TiSnSe2Te2 (P3m1, No. 156)
functional: rVV10
unit cell volume (Z = 1): 168.2 Å³
volume per atom: 28.04 Å³

Sc4SiN2S (P-6m2)
functional: DFT-r2SCAN
unit cell volume (Z = 1): 117.9 Å³

AlBP2 (Pmn21)
functional: DFT (LDA)
unit cell volume (Z = 2): 121.8 Å³

NbSi3CGe3 (Amm2, No. 38)
functional: mBEEF
unit cell volume: 244.3 Å³
number of atoms in the cell: 16
volume per atom: 15.27 Å³

tungsten rhenium antimonide WReSb (F-43m, No. 216)
functional: DFT-r2SCAN
unit cell volume: 233.2 Å³
number of formula units Z: 4
volume per atom: 19.43 Å³

gold ruthenium oxide Au2RuO6 (I4/mmm, No. 139)
functional: DFT-r2SCAN
unit cell volume (Z = 4): 465.1 Å³
volume per atom: 12.92 Å³

Sr2GaNbO6 (P4/mmm)
functional: SevenNet-l3i5 (machine-learned potential)
unit cell volume (Z = 1): 129.8 Å³

Zn10SSe8Te (Cm, No. 8)
functional: PBE+D3(BJ)
unit cell volume: 911.6 Å³
number of formula units Z: 2

Co-Pd-Ni compound Co3Pd2Ni3 (P3m1, No. 156)
functional: MACE-MPA-0 (machine-learned potential)
unit cell volume: 98.17 Å³
number of atoms in the cell: 8

manganese iron germanide Mn3FeGe2 (Ibam, No. 72)
functional: DFT-r2SCAN
unit cell volume (24 atoms): 349.7 Å³

Ni3Al4 (R-3m)
functional: DFT-r2SCAN
unit cell volume (hexagonal axes): 300.8 Å³
number of atoms in the cell: 21

Y3Co4Al4 (I-43m)
functional: DFT-r2SCAN
unit cell volume (22 atoms): 385.9 Å³